First-principles data

Formula; Space group; Case; Functional; Remark; Result; observed
LaZr2Pt2; No. 139; -; r2SCAN; -; "mean Bader basin volume (La) 24.5 Å³; mean Bader basin volume (Zr) 15.6 Å³; mean Bader basin volume (Pt) 31.0 Å³"; -
LiTl2MoF6; No. 225; -; r²SCAN+U; -; "other spins edge below the valence band top 1.14 eV; other spins edge above the conduction band bottom 0.17 eV"; -
beta-gallium monosulfide; -; -; HSE06+D3; -; calculated band gap 2.2 eV; band gap 2.5 eV
Al5As3S3; Pmm2; at 600 K; r2SCAN; -; "frequency below which heat is carried (50%) 55 cm-1; frequency below which heat is carried (90%) 121 cm-1"; -
LaMgNi2Ge2; No. 164; -; r2SCAN; -; magnetic moment 0.0 μB/atom; -
BaSr3Ni; I4mm; -; r²SCAN+rVV10; -; "elastic constant (C11) 30.4 GPa; elastic constant (C12) 10.0 GPa; elastic constant (C13) 8.2 GPa; elastic constant (C33) 21.7 GPa; elastic constant (C44) 10.1 GPa; elastic constant (C66) 12.0 GPa"; -
bixbyite indium sesquioxide; -; -; r²SCANh; -; static dielectric constant 10; -
TiAg2Al3; No. 6; -; PBEsol; -; "lowest optical phonon at the zone centre (negative if imaginary) 71.01 cm⁻¹; electron-phonon coupling constant λ 0.257; electrons' mean free path at 300 K 10.35 nm"; -
La2Cu4GeSbP2; No. 24; -; PBEsol; -; calculated band gap 0.0 eV; -
barium monotelluride (BaTe); No. 194; point defect K_Ba; r²SCAN+rVV10 with HSE06 band edges; further charges may be stable; "transition level above valence band (0/-1) 0.10 eV; transition level below conduction band (0/-1) 1.90 eV"; -
C8H5N5; No. 2; -; r²SCAN+rVV10; -; "shear modulus 6.1 GPa; Young's modulus 15.9 GPa; Poisson ratio 0.30; density 1.43 g/cm³; hydrostatic bulk modulus 12.7 GPa; universal anisotropy index 3.2"; -
amorphous silicon strontium aluminum oxide (Si0.57Sr0.24Al0.19O1.665); -; -; r²SCAN+rVV10; a learned potential made the glass; "harmonic heat capacity (500 K) 0.788 J/(g K); harmonic heat capacity (600 K) 0.832 J/(g K)"; -
LaY2Pd; Pnma; -; r2SCAN; -; "elastic constant (C11) 82.8 GPa; elastic constant (C12) 28.8 GPa; elastic constant (C13) 37.1 GPa; elastic constant (C22) 68.3 GPa; elastic constant (C23) 34.9 GPa; elastic constant (C33) 78.7 GPa"; -
Be6SnTe8; No. 111; -; HSE06; -; calculated band gap 0.9 eV; -
crystalline ZrAlN2 on amorphous HfO2 with 7 O/nm² between them; -; -; r2SCAN; "a learned potential made the glass; this method failed its lab check"; effective work function 5.585 eV; -
Zr2OS3; No. 12; -; r2SCAN; -; "elastic constant (C11) 106 GPa; elastic constant (C12) 38.2 GPa; elastic constant (C13) 34.8 GPa; elastic constant (C22) 122 GPa; elastic constant (C23) 12.5 GPa; elastic constant (C33) 153 GPa"; -
Al2IrO6; No. 136; -; r2SCAN; without LO-TO splitting; highest zone-center phonon 821 cm-1; -
Sr3ZnPtO6; No. 167; point defect N_O; r²SCAN with HSE06 band edges; -; "transition level above valence band (0/-1) 1.85 eV; transition level below conduction band (0/-1) 2.54 eV"; -
C7H8ClNO6; P-1; -; r²SCAN+rVV10; -; "bulk over shear modulus 2.50; longitudinal sound speed 3.81 km/s; transverse sound speed 1.94 km/s; mean sound speed 2.18 km/s; Debye temperature 308 K; minimum lattice thermal conductivity 0.96 W/(m K)"; -
Ta6NbRh; No. 38; -; r2SCAN; -; "elastic constant (C11) 313 GPa; elastic constant (C12) 169 GPa; elastic constant (C13) 163 GPa; elastic constant (C22) 321 GPa; elastic constant (C23) 154 GPa; elastic constant (C33) 316 GPa"; -
Hf2WRu; No. 123; -; PBEsol; -; "lowest optical phonon at the zone centre (negative if imaginary) 105.0 cm⁻¹; resistivity from phonons at 300 K (in the basal plane) 9.122 μΩ cm; resistivity from phonons at 300 K (along c) 10.77 μΩ cm; electron-phonon coupling constant λ 0.413; electrons' mean free path at 300 K 8.686 nm"; -
KOsF8; No. 129; -; r2SCAN; -; "nearest neighbours (Os–F) 1.89 Å; nearest neighbours (K–F) 2.89 Å"; -
Mg6Ga5Bi; No. 65; -; r2SCAN; -; "states at the Fermi level per eV per atom of its element (Ga 4s) 0.093; states at the Fermi level per eV per atom of its element (Ga 4p) 0.47; states at the Fermi level per eV per atom of its element (Bi 6s) 0.037; states at the Fermi level per eV per atom of its element (Bi 6p) 0.38"; -
magnesium zirconium trioxide (MgZrO3); No. 74; -; PBEsol; -; volume 12 Å³/atom; -
Hf0.7La0.23Y0.07O0.868N0.655 glass; -; -; r²SCAN+rVV10; a learned potential made the glass; density 8.50 g/cm³; -
amorphous silicon aluminum boron oxide (Si0.57Al0.38B0.05O1.785); -; -; r²SCAN+rVV10; "a learned potential made the glass; this method failed its lab check; its conductivities tend to be low"; "Allen-Feldman thermal conductivity (100 K) 0.450 W/(m K); Allen-Feldman thermal conductivity (150 K) 0.635 W/(m K); Allen-Feldman thermal conductivity (200 K) 0.766 W/(m K); Allen-Feldman thermal conductivity (250 K) 0.862 W/(m K); Allen-Feldman thermal conductivity (400 K) 1.03 W/(m K); Allen-Feldman thermal conductivity (500 K) 1.09 W/(m K)"; -
TiMnGe; No. 189; -; r2SCAN; -; "states at the Fermi level per eV per atom of its element (Ti 3d) 0.50; states at the Fermi level per eV per atom of its element (Mn 3d) 0.33; states at the Fermi level per eV per atom of its element (Ge 4s) 0.007; states at the Fermi level per eV per atom of its element (Ge 4p) 0.18"; -
MnIn2CrO6; No. 1; -; r²SCAN+U; -; "gap slope with pressure -5.4 meV/GPa; calculated gap slope with log volume 0.94 eV; calculated least direct gap slope with log volume -0.20 eV; log moment slope with log volume 0.31; hydrostatic bulk modulus 174 GPa"; -
KRhF4; No. 15; -; r²SCAN shifted to the HSE06 gap; -; "onset of direct absorption at 1 per μm 3.29 eV; calculated onset above band gap 0.09 eV; onset of direct absorption at 10 per μm 3.89 eV; direct absorption at 589 nm 0.00 per μm; efficiency of an ideal solar cell 0.5 μm thick by direct absorption 2.3 %"; -
C18H24N2O10S2; No. 2; -; r²SCAN+rVV10; -; "energy above hull 150 meV/atom; cohesive energy 4.74 eV/atom; density 1.66 g/cm³"; -
SrSn4; Cmcm; -; r2SCAN; -; "absorption of a small sphere in water (400 to 700 nm) 12 μm²/μm³; absorption of a small sphere in water (700 to 1350 nm) 2.8 μm²/μm³"; -
VWCrMn; No. 216; -; r2SCAN; -; "electrons per atom (filled shells, V 3d) 3.8; band centre from the Fermi level (filled shells, V 3d) -2.33 eV; electrons per atom (filled shells, W 5d) 5.0; band centre from the Fermi level (filled shells, W 5d) -3.21 eV; electrons per atom (filled shells, Cr 3d) 5.2; band centre from the Fermi level (filled shells, Cr 3d) -2.27 eV"; -